DFT results

With r²SCAN, we obtain for the (110) surface of B2 ScCu in Pm-3m an E_ads(H) from r2SCAN of -0.839 eV.